According to DFT (r2SCAN), AsAuSi (C2, No. 5) has an elastic stiffness C46 of -13.4 GPa.
According to r²SCAN shifted to the HSE06 gap, B2LaO6Sc (R-3, No. 148) has a RI at 589 nm (polarization ⊥ c) of 1.84 and a RI at 589 nm (along c) of 1.78.
According to r²SCAN with spin–orbit coupling, Ag2S4SnSr (I222, No. 23) (remark: The undoped crystal's own electrons and holes change the coefficient by 10 μV/K or more up to 10¹⁸ per cm³ at 600 K and up to 10¹⁹ at 900 K, and the second set's often at heavier doping and lower temperature too. Those values hang on the gap, and on giving electrons and holes the same relaxation time. r2SCAN usually makes a gap too narrow. HSE06 gives these bands a gap of 1.11 eV) has a ratio of a-axis electrical conductivity to relaxation time at 300 K without doping of 2.2e-05 ×10¹⁸ per Ω m s, a ratio of a-axis electrical conductivity to relaxation time at 600 K without doping of 0.015 ×10¹⁸ per Ω m s, a ratio of a-axis electrical conductivity to relaxation time at 900 K without doping of 0.17 ×10¹⁸ per Ω m s, a b-axis electrical conductivity per relaxation time σ/τ of the undoped material at 300 K of 1.8e-05 ×10¹⁸ per Ω m s, a b-axis electrical conductivity per relaxation time σ/τ of the undoped material at 600 K of 0.012 ×10¹⁸ per Ω m s and a b-axis electrical conductivity per relaxation time σ/τ of the undoped material at 900 K of 0.13 ×10¹⁸ per Ω m s.
According to DFT (r2SCAN), La2Pt4AgGa3 (P-4m2) has a number of electrons in occupied 5d states per La atom of 2.0, an occupied La 5d band center relative to the Fermi level of -3.01 eV, a number of electrons in occupied 4f states per La atom of 0.2, an occupied La 4f band center relative to the Fermi level of -2.27 eV, a number of electrons in occupied 5d states per Pt atom of 9.0 and an occupied Pt 5d band center relative to the Fermi level of -3.60 eV.
According to hybrid DFT (HSE06), the (11-20) surface of Cl6InMgV (P312, No. 149) (film 12.6 angstroms in thickness) has a calculated bandgap of 2.06 eV.
According to DFT (r2SCAN), ordered Ba0.5Sr0.5Pd (Amm2, No. 38) has an average interband contribution to Im(ε) in the 800–2500 nm range of 25.
At the MS1 level, the (010) surface of BiCa2O6Sc (P2_1/c, No. 14) (film 11.5 angstroms in thickness) shows a surface EA of 4.30 eV.
According to hybrid DFT (HSE06), the (10-1) surface of TbO(OH) (P21/m) (ending in H over O, from the bulk band edges) (remark: 4f levels left out) has a surface ionization energy of 6.38 eV.
At the DFT (r2SCAN) level, the (111) surface of FeNi2O4 (Fd-3m, No. 227) (terminated by 2 O (out of 3 O) over Fe) shows a work function φ of 5.59 eV.
According to DFT (r2SCAN), BaMg2Y (P4/mmm, No. 123) has a principal component of the electric field gradient at the barium site of -9.66 ×10²¹ V/m², an EFG asymmetry parameter η at the Ba site of 0.00, a magnitude of e²qQ/h at the Ba site of 55.1 MHz, a highest zero-field quadrupole resonance frequency of the Ba nuclei of 27.6 MHz, a principal component of the electric field gradient at the yttrium site of 5.30 ×10²¹ V/m² and an EFG asymmetry parameter η at the Y site of 0.00.
According to hybrid DFT (HSE06), the Pr_Ca defect in Ca2O10Si2SnTi (P-1, No. 2) (remark: further charges may be stable; 4f levels left out) has a donor level (+/0) above Ev of 4.02 eV and a donor level (+/0) below Ec of 1.03 eV.
According to DFT (PBEsol), AgAuW10 (C2/m, No. 12) (remark: without LO-TO splitting) has a highest-frequency Γ mode without LO–TO splitting of 220 cm-1.